Computed values

* YPd2BeSi (I4mm): phonons alone in PBEsol, at 300 K mean free path of electrons at 300 K 6.4 nm